[r2SCAN+rVV10] Cs3Tl3GeBr8 (R-3m): electron effective mass in the ab plane = 0.75 m0, c-axis electron effective mass = 0.49 m0
[r2SCAN+U] orthorhombic Cr₂YCaO₈ (F222): electron mass parallel to the b-axis = 3.1 m0, effective electron mass in the a direction = 3.3 m0, c-axis electron effective mass = 6.9 m0
[r2SCAN+rVV10] monoclinic PaZnBr₆ (C2/m): electron effective mass along [101̄] = 1.3 m0, electron effective mass along [101] = 1.6 m0, electron mass parallel to the b-axis = 5.9 m0
[r2SCAN] monoclinic PuBa₂O₅ (C2/c): c-axis electron effective mass = 2.8 m0